Calculated properties

According to r²SCAN, Lu2TcO5 (No. 12) has a cell volume of 404.8 Å³ and a number of formula units Z of 4.
At the GGA-PBEsol level, La4O4SSe (P2/m) shows a unit cell volume of 196.6 Å³ and a number of atoms in the cell of 10.
According to r²SCAN, K2Li2IrO4 (No. 12) has a unit cell volume (Z = 2) of 215.8 Å³.
According to PET-MAD-S 1.6 (machine-learned potential), wurtzite boron phosphide has a conventional cell volume (4 atoms) of 46.84 Å³.
At the r2SCAN+U level, HfVO4 (C2/m) shows a unit cell volume (Z = 4) of 311.5 Å³.
According to GGA-PBE, CsCl-type ZrPt has a unit cell volume (Z = 1) of 37.74 Å³.
According to SevenNet-l3i5+D3(BJ) (machine-learned potential), KAgO2 (No. 14) has a volume of the conventional unit cell of 122.1 Å³ and a number of formula units Z of 2.
At the r²SCAN level, ScSi2O6 (No. 12) shows a cell volume V of 501.1 Å³ and a number of formula units Z of 4.
According to GGA-PBEsol, Zr3In (No. 194) has a cell volume V (8 atoms) of 173.0 Å³ and a volume per atom of 21.62 Å³.
According to HSE, YO2 (No. 38) has a cell volume V of 152.4 Å³, a number of atoms in the cell of 12 and a volume per atom of 12.70 Å³.
According to r²SCAN, Laves phase CsBi2 (Fd-3m) has a unit cell volume (Z = 8) of 939.0 Å³.
According to r²SCAN, SrCuAlSe3 (No. 11) has a cell volume V of 267.4 Å³ and a number of atoms in the cell of 12.
According to r2SCAN+D4, LaSbTe (No. 62) has a unit-cell volume of 377.0 Å³ and a number of atoms in the cell of 12.
According to r²SCAN, RbRhSe2 (No. 166) has a unit-cell volume (hexagonal axes) of 289.1 Å³, a number of formula units Z of 3 and a volume per atom of 24.09 Å³.
According to r²SCAN, Pt5Zn4In (No. 123) has a unit cell volume (10 atoms) of 148.0 Å³.
At the r²SCAN level, K2AcNb2O7 (No. 139) shows a volume of the unit cell of 354.2 Å³ and a number of atoms in the cell of 24.
At the GGA-PBEsol level, MgZn4S3Se2 (No. 160) shows a unit cell volume (hexagonal axes) of 633.2 Å³, a number of atoms in the cell of 30 and a volume per atom of 21.11 Å³.
At the r²SCAN level, Fr3KBr4 (No. 65) shows a unit cell volume of 768.8 Å³ and a number of atoms in the cell of 16.
At the rev-vdW-DF2 level, In2SeI4 (No. 139) shows a volume of the unit cell of 573.3 Å³ and a number of formula units Z of 2.
According to GGA-PBE, NdFe4Sb12 (Im-3) has a volume of the conventional unit cell (34 atoms) of 773.8 Å³.
According to GGA-PBEsol, Ag3BiO4 (No. 1) has a volume of the conventional unit cell (16 atoms) of 229.9 Å³.
According to MACE-MPA-0 (machine-learned potential), V4WRu (No. 123) has a volume of the conventional unit cell (Z = 1) of 83.91 Å³.
According to MACE-MPA-0 (machine-learned potential), HfW (No. 166) has a unit cell volume (hexagonal axes) of 112.6 Å³ and a number of formula units Z of 3.
At the PBE+U level, sodium tetrafluoroferrate (NaFeF4) (No. 14) shows a unit cell volume of 326.2 Å³ and a number of atoms in the cell of 24.